Computed values

Within r2SCAN+rVV10, TaOI2Br (C2/m) is found to have a cell volume per atom of 29 Å³ per atom.
Within hybrid DFT (HSE06), an O interstitial in cassiterite (tin(IV) oxide) is found to have a zero-phonon line (ZPL) for electron capture at q = +1 of 2.10 eV, a relaxation energy E_rel (electron capture, initial charge +1) of 1.48 eV, a mean phonon energy of the q → q − 1 electron-capture transition with q = +1 of 89 meV, a lower-bound estimate of the Huang–Rhys parameter S for electron trapping in charge state +1 of 16.7 and a classical electron capture barrier for charge state +1 of 0.06 eV.
Within r2SCAN+U, tetragonal CoAsO4 (I41md, no. 109) (absolute temperature 600 K) is found to have a 50% thermal conductivity accumulation frequency at 100 nm grain size of 155 cm-1 and a 90% thermal conductivity accumulation frequency at 100 nm grain size of 362 cm-1.
Within DFT (r2SCAN), Hf4PdGa (I422) is found to have a modulus of the palladium nuclear quadrupole coupling e²Qq/h of 29.0 MHz, a highest-frequency Pd NQR line of 8.71 MHz, a Vzz at the Ga nucleus of 7.11 ×10²¹ V/m², a η of the EFG at Ga of 0.00, a modulus of the gallium nuclear quadrupole coupling e²Qq/h of 29.4 MHz and a highest-frequency Ga NQR line of 14.7 MHz.
Within DFT (r2SCAN), rhombohedral Pt2ThAc (R-3m, no. 166) is found to have an Ac 6d orbital occupancy per atom of 2.1, a band center ε_6d − EF of occupied Ac states of -3.03 eV, an Ac 5f orbital occupancy per atom of 0.4, a band center ε_5f − EF of occupied Ac states of -2.70 eV, a Th 6d orbital occupancy per atom of 2.5 and a band center ε_6d − EF of occupied Th states of -3.40 eV.
Within DFT (r2SCAN), tetragonal PtHfSr (P4/nmm, no. 129) is found to have a ΔEf of -0.8 eV/atom.
Within hybrid DFT (HSE06), monoclinic NaK5I6 (C2/m, no. 12) is found to have a calculated smallest direct gap of 4.92 eV, a calculated band gap with SOC of 4.58 eV and a calculated direct band gap with SOC of 4.58 eV.
rhombohedral In2Au4CaSr (R-3m, no. 166) was studied in DFT (r2SCAN), where its ε2 at 0.5 eV excluding the intraband (Drude) term equals 67, its ε2 at 0.75 eV excluding the intraband (Drude) term equals 27, its ε2 at 1 eV excluding the intraband (Drude) term equals 16, its ε2 at 1.25 eV excluding the intraband (Drude) term equals 15, its ε2 at 1.5 eV excluding the intraband (Drude) term equals 13 and its ε2 at 2 eV excluding the intraband (Drude) term equals 6.8.
monoclinic In2GeSe4 (C2/m, no. 12) was studied in HSE06+SOC, where its Seebeck coefficient S of the undoped material at 300 K equals -159 uV/K, its Seebeck coefficient S of the undoped material at 600 K equals -65 uV/K and its Seebeck coefficient S of the undoped material at 900 K equals -47 uV/K.
Zr4BN3 (Cmcm) was studied in r2SCAN+rVV10, where its calculated band gap Eg equals 0.0 eV.
tetragonal CuNi4Pt3 (I4/mmm, no. 139) was studied in EAM (force field), where its bulk modulus B equals 196 GPa.
Within DFT (r2SCAN), trigonal Hg2CdMgSe4 (P3m1, no. 156) (remark: without LO-TO splitting) is found to have a maximum zone-center phonon frequency (no LO-TO splitting) of 285 cm-1.
monoclinic NpSe2I2 (C2/m, no. 12) was studied in r2SCAN+rVV10 shifted to the HSE06 gap, where its calculated offset of the absorption onset above the band gap equals 0.06 eV, its optical absorption edge at 10 μm⁻¹ (direct transitions only) equals 1.86 eV, its direct absorption coefficient at 589 nm equals 9.8 per μm and its theoretical maximum power conversion efficiency of a 0.5 μm thick solar cell from direct absorption equals 27.9 %.
monoclinic Al7Fe2Si2 (P21/c, no. 14) (double counting: fixed, bands: pbesol, kelvin: 600) was studied in PBEsol+DMFT at 600 K with a fixed double counting, where its magnetic-ion character at the poorer band edge in DMFT, set to 0 if gapless or if a wide band determines the gap equals 0.00 %.
Within DFT (r2SCAN), Ti4SnP2S (P-6m2) is found to have a 11 component of the elastic stiffness tensor in Voigt notation of 189 GPa, a 12 component of the elastic stiffness tensor in Voigt notation of 81.2 GPa, a 13 component of the elastic stiffness tensor in Voigt notation of 90.2 GPa, a 33 component of the elastic stiffness tensor in Voigt notation of 194 GPa and a 44 component of the elastic stiffness tensor in Voigt notation of 105 GPa.
LaVO4 (P21/c) was studied in hybrid DFT (HSE06), where its ion-clamped dielectric constant equals 3.97, its index of refraction equals 1.99, its birefringence Δn equals 0.130, its sub-bandgap reflectance equals 0.110 and its electronic polarisability equals 9.92 Å³ per formula unit.